DFT results

formula  symmetry  case  theory  remark  b-axis lattice thermal conductivity at 300 K (BTE, r2SCAN) with the atomic mass of one element changed [W/mK]  r²SCAN Boltzmann transport lattice thermal conductivity κ_lat along c at 300 K with an artificial mass for one element [W/mK]
ZnCoS2  P-4m2  temperature: 300, mass of: Co, mass: 55.9  Boltzmann equation in r2SCAN, with Co's mass set to 55.9  without scattering by spins  43.08  38.62